CaIr2P2 in #154 / r²SCAN+rVV10 / volume of the unit cell: 265.2 Å³ / number of atoms in the cell: 15
rock-salt BaSe in Fm-3m / r²SCAN+rVV10 / cell volume V (Z = 4): 288.6 Å³
Zr2SiGe3 in #38 / HISS / unit cell volume: 208.9 Å³ / number of formula units Z: 2 / volume per atom: 17.41 Å³
LaCu2InO4 in P-3m1 / r²SCAN+rVV10 / cell volume V (8 atoms): 126.9 Å³
CsLi2F3 in #71 / r²SCAN+SOC / cell volume: 161.2 Å³ / number of formula units Z: 2 / volume per atom: 13.43 Å³
sodium metaantimonite in #15 / MACE-MPA-0+D3(BJ) (machine-learned potential) / conventional cell volume: 241.7 Å³ / number of formula units Z: 4 / volume per atom: 15.11 Å³
Sr4Al2Ge2BiAs in Pm / GGA-PBEsol / cell volume V (Z = 1): 305.0 Å³
rock-salt PbTe in Fm-3m / PET-OMAD-S (machine-learned potential) / cell volume (Z = 4): 267.1 Å³ / volume per atom: 33.39 Å³
BaCu2Se2 in Pnma / MACE-MPA-0 (machine-learned potential) / unit-cell volume: 448.8 Å³ / number of formula units Z: 4
Sr3Rh4Pb13 in #223 / r²SCAN / conventional cell volume: 1059 Å³ / number of atoms in the cell: 40
AgCu8 in #148 / SevenNet-l3i5 (machine-learned potential) / cell volume (hexagonal axes, Z = 3): 338.6 Å³ / volume per atom: 12.54 Å³
GaAl4Sb5 in #119 / r²SCAN / unit cell volume: 587.2 Å³ / number of formula units Z: 2
Ta2AlC MAX phase in #194 / HISS / cell volume V: 113.0 Å³ / number of atoms in the cell: 8
C8H16Cl6O5Re2 in #2 / r²SCAN+rVV10 / unit cell volume (Z = 2): 884.3 Å³ / volume per atom: 11.95 Å³
PbNi2Cl6 in #162 / GGA-PBEsol / unit-cell volume: 201.8 Å³ / number of formula units Z: 1
Zr2PdCu3Al2 in #156 / MACE-MPA-0 (machine-learned potential) / conventional cell volume (Z = 1): 128.8 Å³